Simulation summary

* hexagonal Ta2V3Ge [P6_3/mmc]: r2SCAN E_above_hull 18 meV atom⁻¹, energy of cohesion 5.92 eV/atom, electronic density of states at the Fermi level N(EF) 1.14 per eV per atom, band value of the electronic specific heat coefficient 16.08 mJ/(mol K²), crystal density 10.9 g/cc, E_form (SOC) -0.290 eV/atom
* NiAs-type TiSe [P63/mmc]: PBEsol+DMFT Sommerfeld coefficient γ 4.994 mJ/(mol K²)